GeSi7 in I-42m / PBE / unit-cell volume: 332.6 Å³ / number of atoms in the cell: 16 / volume per atom: 20.79 Å³
SnSi3C2Ge2 in P3m1 / GFN1-xTB (tight binding) / cell volume: 127.1 Å³ / number of atoms in the cell: 8
RbSnAs in P3m1 / vdW-DF / cell volume V (Z = 1): 110.7 Å³ / volume per atom: 36.89 Å³
SrPb4Se5 in Immm / LDA / unit-cell volume: 560.2 Å³ / number of atoms in the cell: 20
ZrAuZn2 in Cmcm / PET-OMAD-S (machine-learned potential) / unit-cell volume: 263.4 Å³ / number of formula units Z: 4
Hf2GaC in P63/mmc / SevenNet-0 (machine-learned potential) / volume of the unit cell (8 atoms): 133.5 Å³ / volume per atom: 16.69 Å³
Mg2CdPI3 in P4/mmm / PBE / volume of the unit cell: 203.1 Å³ / number of atoms in the cell: 7 / volume per atom: 29.01 Å³
sodium hydroxide (NaOH) in Pbcm / PBE+D3 / unit cell volume (12 atoms): 114.6 Å³ / volume per atom: 9.548 Å³
SrCoRuO6 in P312 / r²SCAN+U / cell volume V (Z = 1): 115.6 Å³
Pd6Cd in R-3 / MACE-MPA-0 (machine-learned potential) / cell volume (hexagonal axes): 340.1 Å³ / number of formula units Z: 3
Li8Be4SnGe3 in P-43m / r2SCAN / unit cell volume (16 atoms): 205.4 Å³
MoInOF2 in P4/mmm / r2SCAN / conventional cell volume: 73.13 Å³ / number of formula units Z: 1 / volume per atom: 14.63 Å³
IrRhCdGa in F-43m / r2SCAN / conventional cell volume: 239.9 Å³ / number of atoms in the cell: 16
C2N2S in Cmce / LDA / unit cell volume (Z = 8): 697.8 Å³
TiMoSi4C6 in Pmm2 / r2SCAN / cell volume (Z = 1): 134.5 Å³
Hg3Cd5S7Se in P3m1 / HSE06 / volume of the conventional unit cell (16 atoms): 418.6 Å³
Cr2Co3Ni3 in Pmmm / r2SCAN / unit-cell volume: 88.48 Å³ / number of atoms in the cell: 8
CoIn2 in I4/mcm / LDA / unit cell volume (Z = 4): 211.5 Å³
AuNbSe4 in P2/m / r²SCAN+rVV10 / unit cell volume (Z = 2): 295.1 Å³
YSc2N3 in C2/m / LDA / volume of the unit cell (Z = 4): 286.8 Å³
Ca3MgO4 in Cmmm / PBE0 / cell volume V (16 atoms): 203.4 Å³
CsSc3Ru2Sn in I4/mmm / PBEsol / unit cell volume: 679.0 Å³ / number of atoms in the cell: 28
InGa7N8 in P3m1 / HSE06 / cell volume V: 191.0 Å³ / number of atoms in the cell: 16
BaSrTl2I6 in R3 / r2SCAN / cell volume (hexagonal axes): 1508 Å³ / number of atoms in the cell: 30
Sc5Co4Ge in P4/mmm / PBEsol / volume of the conventional unit cell: 153.2 Å³ / number of atoms in the cell: 10
BiSbSe3 in C2/m / PBE+D3(BJ) / cell volume V (Z = 4): 536.1 Å³
A15 V3Al / r²SCAN+SOC / cell volume V: 109.3 Å³ / number of atoms in the cell: 8
CuAg2In in I4/mmm / r2SCAN / volume of the unit cell (8 atoms): 135.0 Å³
La4CuO7 in C2/m / HSE06 / cell volume: 362.9 Å³ / number of atoms in the cell: 24
wurtzite indium(III) nitride in P63mc / PBE / unit cell volume: 64.26 Å³ / number of atoms in the cell: 4 / volume per atom: 16.07 Å³
rubidium tetrafluoroborate (RbBF4) in I-4 / HSE06 / unit cell volume (12 atoms): 197.3 Å³
La3Pd4 in R-3 / r2SCAN / unit cell volume (hexagonal axes, Z = 6): 987.4 Å³